## TlCl (space group Pm-3m)
DFT (r2SCAN) results
unit-cell volume: 56.52 Å³
number of formula units Z: 1
volume per atom: 28.26 Å³

## rhombohedral Sn2In2AuSb (space group R3m, no. 160)
DFT (r2SCAN) results
unit-cell volume (hexagonal axes): 498.9 Å³
number of atoms in the cell: 18

## cubic IrMnZrSi (space group F-43m, no. 216)
SevenNet-l3i5 (machine-learned potential) results
unit-cell volume: 233.3 Å³
number of formula units Z: 4

## rhombohedral Be4Cd2S5Se (space group R3m, no. 160)
PET-OMAD-S (machine-learned potential) results
unit-cell volume (hexagonal axes): 641.8 Å³
number of formula units Z: 3

## Na2Ag2Al (space group Immm)
HSE12s results
unit-cell volume (10 atoms): 240.2 Å³

## tetragonal W2LaLiS8 (space group I-4, no. 82)
DFT (PBEsol) results
unit-cell volume: 553.5 Å³
number of atoms in the cell: 24

## rhombohedral Mg4Se3S (space group R3m, no. 160)
r²SCAN+rVV10 results
unit-cell volume (hexagonal axes): 602.9 Å³
number of formula units Z: 3
volume per atom: 25.12 Å³

## orthorhombic MoNb5 (space group Cmmm, no. 65)
hybrid DFT (HSE06) results
unit-cell volume: 208.5 Å³
number of atoms in the cell: 12

## hexagonal GaZnCu6 (space group P-6m2, no. 187)
DFT (PBEsol) results
unit-cell volume (8 atoms): 94.93 Å³
volume per atom: 11.87 Å³

## AgWO3 (space group Pm-3m)
DFT (r2SCAN) results
unit-cell volume (Z = 1): 59.31 Å³

## orthorhombic Zn3Ag9Ca2 (space group C222, no. 21)
DFT (r2SCAN) results
unit-cell volume (28 atoms): 522.2 Å³

## orthorhombic CaBa2S3 (space group Immm, no. 71)
MACE-MPA-0 (machine-learned potential) results
unit-cell volume: 365.3 Å³
number of formula units Z: 2

## rhombohedral InAg3Y4 (space group R-3m, no. 166)
DFT (r2SCAN) results
unit-cell volume (hexagonal axes, 24 atoms): 590.4 Å³

## tetragonal AlTa4HfGe2 (space group I4/mcm, no. 140)
DFT (r2SCAN) results
unit-cell volume: 548.5 Å³
number of formula units Z: 4
volume per atom: 17.14 Å³

## monoclinic C12H16O3 (space group P2_1, no. 4)
r²SCAN+rVV10 results
unit-cell volume: 509.0 Å³
number of atoms in the cell: 62

## hexagonal ZnKP (space group P-6m2, no. 187)
r²SCAN+rVV10 results
unit-cell volume: 71.52 Å³
number of atoms in the cell: 3
volume per atom: 23.84 Å³